Simulation summary

PET-OMAD-S (machine-learned potential) gives rhombohedral Ge4TeSe3 in R3m, #160 a cell volume V (hexagonal axes) of 563.9 Å³ and a number of formula units Z of 3.